Calculated properties

compound  symmetry  case  functional  calculated electronic band gap [eV]
FeSn2V3(PO4)6  P1  -  HSE06  2.11
Ge5SSe3Te  R3m  +1% (0001) biaxial strain  HSE06  0.65
HfMo2CN2  I4mm  on the lattice of HfNb2CN2  PBEsol  0.00
MgNiP  P4/nmm  -  PBEsol+DMFT  0.00